[r2SCAN] Pd2CuBi (space group P4/mmm): plasma frequency = 5.21 eV, rms Fermi velocity = 7.49 ×10⁵ m/s, resistivity times mean free path = 14.2 ×10⁻¹⁶ Ω m², lowest plasma frequency = 4.76 eV, highest plasma frequency = 6.01 eV, resistivity times mean free path along best axis = 10.9 ×10⁻¹⁶ Ω m²
[r2SCAN] YCuZnAl (space group F-43m): plasma frequency = 5.94 eV, rms Fermi velocity = 9.49 ×10⁵ m/s, resistivity times mean free path = 13.2 ×10⁻¹⁶ Ω m²
[r2SCAN] HfZr2Mn9 (space group P3m1): plasma frequency = 0.93 eV, rms Fermi velocity = 0.88 ×10⁵ m/s, resistivity times mean free path = 55.4 ×10⁻¹⁶ Ω m², lowest plasma frequency = 0.88 eV, highest plasma frequency = 1.01 eV, resistivity times mean free path along best axis = 48.6 ×10⁻¹⁶ Ω m²
[r2SCAN+U] CeBi2O4Te (space group P4/mmm): plasma frequency = 1.34 eV, rms Fermi velocity = 1.78 ×10⁵ m/s, resistivity times mean free path = 90.1 ×10⁻¹⁶ Ω m², lowest plasma frequency = 0.06 eV, highest plasma frequency = 1.64 eV, resistivity times mean free path along best axis = 60.3 ×10⁻¹⁶ Ω m²
[r2SCAN] Mg3Ir2PdIn3 (space group P-62m): plasma frequency = 4.91 eV, rms Fermi velocity = 6.85 ×10⁵ m/s, resistivity times mean free path = 14.9 ×10⁻¹⁶ Ω m², lowest plasma frequency = 3.74 eV, highest plasma frequency = 5.40 eV, resistivity times mean free path along best axis = 13.2 ×10⁻¹⁶ Ω m²
[r2SCAN] Ni4Al (space group I4/m): plasma frequency = 4.89 eV, rms Fermi velocity = 3.39 ×10⁵ m/s, resistivity times mean free path = 9.58 ×10⁻¹⁶ Ω m², lowest plasma frequency = 4.83 eV, highest plasma frequency = 4.99 eV, resistivity times mean free path along best axis = 8.61 ×10⁻¹⁶ Ω m²
[r2SCAN+rVV10] CuSnTe2 (space group P2/m): plasma frequency = 2.57 eV, rms Fermi velocity = 5.28 ×10⁵ m/s, resistivity times mean free path = 42.8 ×10⁻¹⁶ Ω m², lowest plasma frequency = 2.04 eV, highest plasma frequency = 3.10 eV, resistivity times mean free path along best axis = 32.4 ×10⁻¹⁶ Ω m²
[r2SCAN] CaMnB4 (space group Pbam): plasma frequency = 1.53 eV, rms Fermi velocity = 2.51 ×10⁵ m/s, resistivity times mean free path = 55.1 ×10⁻¹⁶ Ω m², lowest plasma frequency = 1.43 eV, highest plasma frequency = 1.60 eV, resistivity times mean free path along best axis = 49.3 ×10⁻¹⁶ Ω m²
[r2SCAN+U] Sr6CrRu2O12 (space group C2/m): plasma frequency = 1.05 eV, rms Fermi velocity = 1.25 ×10⁵ m/s, resistivity times mean free path = 62.9 ×10⁻¹⁶ Ω m², lowest plasma frequency = 0.46 eV, highest plasma frequency = 1.44 eV, resistivity times mean free path along best axis = 38.3 ×10⁻¹⁶ Ω m²
[r2SCAN] GaTaSe2 (space group P-6m2): plasma frequency = 3.40 eV, rms Fermi velocity = 5.14 ×10⁵ m/s, resistivity times mean free path = 23.2 ×10⁻¹⁶ Ω m², lowest plasma frequency = 3.01 eV, highest plasma frequency = 3.57 eV, resistivity times mean free path along best axis = 20.9 ×10⁻¹⁶ Ω m²
[r2SCAN] Y3NiAl3Sn2 (space group P-62m): plasma frequency = 3.27 eV, rms Fermi velocity = 4.00 ×10⁵ m/s, resistivity times mean free path = 20.8 ×10⁻¹⁶ Ω m², lowest plasma frequency = 2.90 eV, highest plasma frequency = 3.45 eV, resistivity times mean free path along best axis = 18.7 ×10⁻¹⁶ Ω m²
[r2SCAN] Zr4InGe (space group P4/mcc): plasma frequency = 3.21 eV, rms Fermi velocity = 3.30 ×10⁵ m/s, resistivity times mean free path = 17.0 ×10⁻¹⁶ Ω m², lowest plasma frequency = 2.89 eV, highest plasma frequency = 3.78 eV, resistivity times mean free path along best axis = 13.7 ×10⁻¹⁶ Ω m²
[r2SCAN] MgAgZn2 (space group Pmmn): plasma frequency = 7.36 eV, rms Fermi velocity = 11.7 ×10⁵ m/s, resistivity times mean free path = 11.1 ×10⁻¹⁶ Ω m², lowest plasma frequency = 6.60 eV, highest plasma frequency = 7.77 eV, resistivity times mean free path along best axis = 10.5 ×10⁻¹⁶ Ω m²
[r2SCAN+rVV10] FrV5Te8 (space group C2/m): plasma frequency = 0.83 eV, rms Fermi velocity = 1.25 ×10⁵ m/s, resistivity times mean free path = 104 ×10⁻¹⁶ Ω m², lowest plasma frequency = 0.72 eV, highest plasma frequency = 0.90 eV, resistivity times mean free path along best axis = 93.5 ×10⁻¹⁶ Ω m²
[r2SCAN] MnAu3In (space group P21/m): plasma frequency = 5.16 eV, rms Fermi velocity = 8.43 ×10⁵ m/s, resistivity times mean free path = 16.6 ×10⁻¹⁶ Ω m², lowest plasma frequency = 2.93 eV, highest plasma frequency = 6.20 eV, resistivity times mean free path along best axis = 11.9 ×10⁻¹⁶ Ω m²
[r2SCAN] Mg8Zn2Ga (space group C2/m): plasma frequency = 5.61 eV, rms Fermi velocity = 8.79 ×10⁵ m/s, resistivity times mean free path = 14.5 ×10⁻¹⁶ Ω m², lowest plasma frequency = 5.54 eV, highest plasma frequency = 5.71 eV, resistivity times mean free path along best axis = 14.1 ×10⁻¹⁶ Ω m²
[r2SCAN] V3SnC (space group Cmcm): plasma frequency = 1.36 eV, rms Fermi velocity = 1.57 ×10⁵ m/s, resistivity times mean free path = 49.4 ×10⁻¹⁶ Ω m², lowest plasma frequency = 0.94 eV, highest plasma frequency = 1.70 eV, resistivity times mean free path along best axis = 31.2 ×10⁻¹⁶ Ω m²
[r2SCAN] TaZn2Al (space group P4/mmm): plasma frequency = 5.27 eV, rms Fermi velocity = 8.78 ×10⁵ m/s, resistivity times mean free path = 16.7 ×10⁻¹⁶ Ω m², lowest plasma frequency = 5.17 eV, highest plasma frequency = 5.32 eV, resistivity times mean free path along best axis = 16.5 ×10⁻¹⁶ Ω m²
[r2SCAN] Y2NiRh3As4 (space group P-4m2): plasma frequency = 3.36 eV, rms Fermi velocity = 3.56 ×10⁵ m/s, resistivity times mean free path = 18.0 ×10⁻¹⁶ Ω m², lowest plasma frequency = 2.28 eV, highest plasma frequency = 3.78 eV, resistivity times mean free path along best axis = 14.7 ×10⁻¹⁶ Ω m²
[r2SCAN] SrIrAl2 (space group Cmcm): plasma frequency = 4.15 eV, rms Fermi velocity = 5.99 ×10⁵ m/s, resistivity times mean free path = 18.6 ×10⁻¹⁶ Ω m², lowest plasma frequency = 1.89 eV, highest plasma frequency = 5.03 eV, resistivity times mean free path along best axis = 13.1 ×10⁻¹⁶ Ω m²
[r2SCAN] PdAg6Zn10 (space group P-31m): plasma frequency = 5.94 eV, rms Fermi velocity = 9.50 ×10⁵ m/s, resistivity times mean free path = 14.1 ×10⁻¹⁶ Ω m², lowest plasma frequency = 5.36 eV, highest plasma frequency = 6.96 eV, resistivity times mean free path along best axis = 10.8 ×10⁻¹⁶ Ω m²
[r2SCAN] MgMnCu4Ga2 (space group P4/mmm): plasma frequency = 6.38 eV, rms Fermi velocity = 9.29 ×10⁵ m/s, resistivity times mean free path = 12.1 ×10⁻¹⁶ Ω m², lowest plasma frequency = 5.80 eV, highest plasma frequency = 6.65 eV, resistivity times mean free path along best axis = 11.3 ×10⁻¹⁶ Ω m²
[r2SCAN] V2Mo3Ru (space group I41/amd): plasma frequency = 5.08 eV, rms Fermi velocity = 4.78 ×10⁵ m/s, resistivity times mean free path = 10.0 ×10⁻¹⁶ Ω m², lowest plasma frequency = 5.06 eV, highest plasma frequency = 5.09 eV, resistivity times mean free path along best axis = 9.90 ×10⁻¹⁶ Ω m²
[r2SCAN] La2Pd3Zn2 (space group Cmcm): plasma frequency = 3.21 eV, rms Fermi velocity = 3.82 ×10⁵ m/s, resistivity times mean free path = 19.5 ×10⁻¹⁶ Ω m², lowest plasma frequency = 2.99 eV, highest plasma frequency = 3.34 eV, resistivity times mean free path along best axis = 18.2 ×10⁻¹⁶ Ω m²
[r2SCAN] EuAu2Ge2 (space group I4/mmm): plasma frequency = 4.61 eV, rms Fermi velocity = 6.39 ×10⁵ m/s, resistivity times mean free path = 15.2 ×10⁻¹⁶ Ω m², lowest plasma frequency = 4.25 eV, highest plasma frequency = 5.26 eV, resistivity times mean free path along best axis = 12.0 ×10⁻¹⁶ Ω m²
[r2SCAN] Ba6Ca7 (space group R-3m): plasma frequency = 0.98 eV, rms Fermi velocity = 1.76 ×10⁵ m/s, resistivity times mean free path = 94.8 ×10⁻¹⁶ Ω m², lowest plasma frequency = 0.76 eV, highest plasma frequency = 1.08 eV, resistivity times mean free path along best axis = 80.4 ×10⁻¹⁶ Ω m²
[r2SCAN] Ca2CePaP4 (space group P2/m): plasma frequency = 0.82 eV, rms Fermi velocity = 1.30 ×10⁵ m/s, resistivity times mean free path = 136 ×10⁻¹⁶ Ω m², lowest plasma frequency = 0.71 eV, highest plasma frequency = 0.90 eV, resistivity times mean free path along best axis = 111 ×10⁻¹⁶ Ω m²
[r2SCAN] LaScGaAl (space group F-43m): plasma frequency = 3.95 eV, rms Fermi velocity = 5.81 ×10⁵ m/s, resistivity times mean free path = 19.9 ×10⁻¹⁶ Ω m²
[r2SCAN] Y4PdGe3 (space group Pmm2): plasma frequency = 2.75 eV, rms Fermi velocity = 3.11 ×10⁵ m/s, resistivity times mean free path = 23.9 ×10⁻¹⁶ Ω m², lowest plasma frequency = 1.62 eV, highest plasma frequency = 3.67 eV, resistivity times mean free path along best axis = 16.1 ×10⁻¹⁶ Ω m²
[r2SCAN+rVV10] Ba6Te3SCl2 (space group C2/m): plasma frequency = 2.94 eV, rms Fermi velocity = 5.71 ×10⁵ m/s, resistivity times mean free path = 33.2 ×10⁻¹⁶ Ω m², lowest plasma frequency = 2.85 eV, highest plasma frequency = 2.99 eV, resistivity times mean free path along best axis = 31.8 ×10⁻¹⁶ Ω m²
[r2SCAN] LaAcCuS4 (space group P21/m): plasma frequency = 2.84 eV, rms Fermi velocity = 8.75 ×10⁵ m/s, resistivity times mean free path = 53.3 ×10⁻¹⁶ Ω m², lowest plasma frequency = 0.07 eV, highest plasma frequency = 4.91 eV, resistivity times mean free path along best axis = 17.8 ×10⁻¹⁶ Ω m²
[r2SCAN] ScFe4Sn (space group F-43m): plasma frequency = 3.12 eV, rms Fermi velocity = 1.94 ×10⁵ m/s, resistivity times mean free path = 12.6 ×10⁻¹⁶ Ω m², spin polarisation of current = 57 %